Computed values

crystal	symmetry	functional	softest optical mode frequency at q = 0 (negative if unstable) [cm⁻¹]
N4 Nb1 Ta1 V2	P3m1, no. 156	SevenNet-l3i5 (machine-learned potential)	62.70